Simulation summary

Q: What does DFT-r2SCAN give for Sc2 Y3 Zn3 (Immm, #71)?
A: The C_abs/V of a small sphere in water (400–700 nm) is 18 μm²/μm³ and the C_abs/V of a small sphere in water (700–1350 nm) is 6.9 μm²/μm³.

Q: What does r2SCAN+rVV10 give for Cl6 Hf1 Zn1 (P-31c, #163)?
A: The magnetization M is 0.00 Bohr magnetons per atom.

Task: estimate the DFT-PBEsol result for Nd1 Re4 Si2 (Pnnm, #58).
Answer: plasma frequency along the a axis 1.3 eV, plasma energy ħω_p in the b direction 1.6 eV and c-axis plasma frequency 4.1 eV

Task: estimate the r2SCAN+rVV10 result for Bi1 Sb1 Sc2 (P6_3/mmc, #194).
Answer: ⟨V_Bader⟩(Sc) 12.5 Å³, ⟨V_Bader⟩(Bi) 40.5 Å³ and ⟨V_Bader⟩(Sb) 39.2 Å³

Task: estimate the DFT-r2SCAN result for MgWRu2 (Fm-3m).
Answer: W 5d projected DOS at the Fermi level (states/eV per W atom) 0.14 and Ru 4d projected DOS at the Fermi level (states/eV per Ru atom) 0.080

Task: estimate the r2SCAN+rVV10 shifted to the HSE06 gap result for Se3 Si1 Tl2 (P-1, #2).
Answer: refractive index at 589 nm in a direction 24° from the a axis 2.99, refractive index at 589 nm in a direction 39° from the b axis 3.06 and n(589 nm) at 27° from c 3.35

Q: What does DFT-r2SCAN give for Sc10Sn3Te3 (P-62m)?
A: The magnetization M is 0.21 Bohr magnetons per atom.

Task: estimate the r2SCAN+U result for Li4 Nb1 Ni1 O6 (C2, #5).
Answer: electron effective mass along the b axis 2.9 m_0, effective mass of electrons at an angle of 6° to the normal of the ab plane 3.7 m_0 and effective mass of electrons at an angle of 6° to the crystallographic a axis 10 m_0

Q: What does WC give for the Ir1 Ru1(10-10) surface (P-3m1, #164) (7.0 Å film) (remark: doubtful: it includes the strain energy of another functional's geometry)?
A: The γ_surf is 3.04 J m-2.

Q: What does r2SCAN+U give for Al1 Ca2 Fe1 O5 (Ima2, #46)?
A: The Ca a-axis RMS displacement at 298 K is 0.075 Å, the u_rms(Ca) along b at 298 K is 0.079 Å, the rms displacement of Ca along c at 298 K is 0.100 Å, the Fe a-axis RMS displacement at 298 K is 0.095 Å, the u_rms(Fe) along b at 298 K is 0.057 Å and the rms displacement of Fe along c at 298 K is 0.058 Å.

Task: estimate the DFT-r2SCAN result for CaMgPb (Pnma).
Answer: resistivity–mean free path product along the worst axis 903 ×10⁻¹⁶ Ω m²

Q: What does vdW-DF3-opt1 give for Bi2 O6 W1 (Aea2, #41)?
A: The theoretical E_g^dir is 2.412 eV.

Q: What does DFT-r2SCAN give for Al4 Ca2 Ga1 Zn3 (P-4m2, #115)?
A: The ⟨V_Bader⟩(Ca) is 14.5 Å³, the ⟨V_Bader⟩(Zn) is 25.6 Å³, the ⟨V_Bader⟩(Ga) is 25.8 Å³ and the ⟨V_Bader⟩(Al) is 15.4 Å³.

Q: What does r2SCAN + spin-orbit coupling give for holes in PbSe2 (Pa-3) (remark: The undoped crystal's own electrons and holes change the coefficient by 10 μV/K or more up to 10¹⁸ per cm³ at 300 K, up to 10¹⁹ at 600 K and up to 10¹⁹ at 900 K, and the second set's often at heavier doping and lower temperature too. Those values hang on the gap, and on giving electrons and holes the same relaxation time. r2SCAN usually makes a gap too narrow. HSE06 gives these bands a gap of 0.32 eV)?
A: The Seebeck coefficient α for a doping density of 1e+18/cm³ at 900 K is 128 uV/K, the Seebeck coefficient α for a doping density of 1e+19/cm³ at 900 K is 160 uV/K and the Seebeck coefficient α for a doping density of 1e+20/cm³ at 900 K is 150 uV/K.

Task: estimate the r2SCAN+D3(BJ)-ATM result for an Al atom occupying a Mo lattice site (AlMo) in a sheet of Mo1 Te2 (1 in 12).
Answer: E_vac − E_VBM 5.00 eV

Task: estimate the r2SCAN+rVV10 with HSE06 band edges result for the Sr3GaN3(0001) [P6_3/m]/Ag3AsS4(010) [Pmn2_1] heterojunction.
Answer: valence band step from the substrate to the film -0.37 eV and conduction band step from the substrate to the film -0.54 eV